DFT results

According to r2SCAN + SOC, SrIn2S4 (strontium thioindate) [Fddd] has a SOC-corrected r2SCAN band gap of 2.68 eV. At the r2SCAN+rVV10 level, PaCl4 (protactinium(IV) chloride) [I41/amd] shows a vibrational contribution to the free energy at 50 K of 28 meV/atom, a vibrational contribution to the free energy at 100 K of 23 meV/atom, a vibrational contribution to the free energy at 200 K of 0.0 meV/atom, a vibrational contribution to the free energy at 298 K of -34 meV/atom, a vibrational contribution to the free energy at 600 K of -179 meV/atom and a vibrational contribution to the free energy at 1000 K of -432 meV/atom.